* AgGaGeTe4 (space group I-4, no. 82): HSE06 theoretical smallest valence-to-conduction band separation at the same k-point 1.58 eV, theoretical band-gap energy (incl. SOC) 0.87 eV, theoretical SOC-corrected minimum direct gap 1.26 eV
* CsMg(BF4)3 (space group R-3, no. 148): HSE06 theoretical smallest valence-to-conduction band separation at the same k-point 10.40 eV
* PdGeTe3 (space group C2/m): HSE06 theoretical smallest valence-to-conduction band separation at the same k-point 0.68 eV, theoretical band-gap energy (incl. SOC) 0.53 eV, theoretical SOC-corrected minimum direct gap 0.73 eV
* SiTe2 (space group Fdd2, no. 43): HSE06 theoretical smallest valence-to-conduction band separation at the same k-point 2.01 eV, theoretical band-gap energy (incl. SOC) 1.93 eV, mass density 3.93 g/cm^3, decomposition energy ΔEd (compound minus competing phases) 8 meV per atom; vs observed: SiTe2 (phase not stated): density = 4.39 g/cm³
* RbInS2 (space group C2/c): vdW-DF2 theoretical smallest valence-to-conduction band separation at the same k-point 1.67 eV
* kesterite Cu2BeSnS4: HSE06 theoretical smallest valence-to-conduction band separation at the same k-point 1.87 eV, theoretical band-gap energy (incl. SOC) 1.87 eV, mass density 4.28 g/cm^3, decomposition energy ΔEd (compound minus competing phases) -6 meV per atom
* Y7PtBr12 (space group R-3): HSE06 theoretical smallest valence-to-conduction band separation at the same k-point 0.80 eV, theoretical band-gap energy (incl. SOC) 0.51 eV
* CuNiAsO4 (space group Cmcm, no. 63): r2SCAN+U theoretical smallest valence-to-conduction band separation at the same k-point 0.92 eV